DFT results

formula; symmetry; case; functional; remark; substitution energy E_sub [eV]
LaY₂ScP₄; P2/m; Si-on-P substitution (next to 1 La, 2 Sc and 3 Y), 1 in every 16 substituted; BLYP; doubtful: it includes the strain energy of another functional's geometry; 2.49
TiSi₃TaC₅; P3m1; W-on-Ta substitution, 1 in every 4 substituted; BEEF-vdW; doubtful: it includes the strain energy of another functional's geometry; 0.76
Hf₃Co₄Ge₂Si₂; C2/m; Y-on-Hf substitution (6-fold site), 1 in every 9 substituted; r²SCAN; -; -0.14
InGaAl₂N₄; Amm2; O-on-N substitution (next to 2 Al and 2 Ga), 1 in every 32 substituted; HSE; -; -0.82
Y2Ni4Ge3Si; P-4m2; Au substituting for Ni (site 2 of 3), 1 in 16; HSE; doubtful: it includes the strain energy of another functional's geometry; 0.42
TiMo₂Si₂C₅; P3m1; Ga-on-Si substitution (site 1 of 2), 1 in every 8 substituted; r2SCAN+D3(BJ)-ATM; -; 1.24
PdSnSe₃; -; Bi-on-Se substitution (next to 3 Pd) in a sheet, 1 in every 12 substituted; TM; doubtful: it includes the strain energy of another functional's geometry; 0.43
NaAgIn₂Te₄; I4̄2m; Hg-on-In substitution, 1 in every 8 substituted; GGA-PBEsol; -; 0.92
Ta2Nb3VN6; P-6m2; W substituting for Nb (site 2 of 2), 1 in 12; r²SCAN; -; 2.11
Sc₂Ag₃Ga₂; C2/m; Hg-on-Ga substitution, 1 in every 8 substituted; r²SCAN; -; 0.85
CdAs₂; I4₁22; Re-on-Cd substitution, 1 in every 8 substituted; optPBE-vdW; doubtful: it includes the strain energy of another functional's geometry; 3.37
PtZn₂Al; P6₃/mmc; Sn-on-Al substitution, 1 in every 8 substituted; GAM; -; 0.28
NaAuGe; Imm2; Zn-on-Au substitution, 1 in every 8 substituted; vdW-DF2; doubtful: it includes the strain energy of another functional's geometry; 0.31
Sc₅Si₂Bi; Fmmm; Sb-on-Si substitution, 1 in every 8 substituted; rev-vdW-DF2; doubtful: it includes the strain energy of another functional's geometry; 0.03
Ca₂IrB; R3m; Ga-on-B substitution, 1 in every 13 substituted; HSE; doubtful; -0.98
MoP₂; Cmc2₁; vanadium-on-Mo substitution, 1 in every 12 substituted; GGA-PBEsol; -; -0.08
Mg₂Pt₃Ga₂; R3̄m; In-on-Ga substitution, 1 in every 14 substituted; PET-OMat-S (machine-learned potential); -; 0.56
Ta₂Co; I4/mcm; Ga-on-Ta substitution, 1 in every 16 substituted; r²SCAN; -; 0.48
Mg₂Al₂Se₅; P3̄m1; Sn-on-Al substitution, 1 in every 8 substituted; r2SCAN+D3(BJ); -; 2.39
Pt2Si3; P63/mmc; Au substituting for Pt, 1 in 16; MACE-MPA-0 (machine-learned potential); -; 1.92
Sc₃CoAl₅; Amm2; Ni-on-Co substitution, 1 in every 4 substituted; DFT-LDA; doubtful: it includes the strain energy of another functional's geometry; -0.29
Sc₈As₄S₃; C2/m; Zr-on-Sc substitution (next to 2 As and 3 S), 1 in every 16 substituted; r²SCAN; -; 0.76
Cd₅STe₄; Cm; Se-on-Te substitution (site 2 of 4), 1 in every 12 substituted; r²SCAN; -; -0.38
h-YInO₃; -; S-on-O substitution (site 3 of 4), 1 in every 18 substituted; DFT-LDA; doubtful: it includes the strain energy of another functional's geometry; 4.11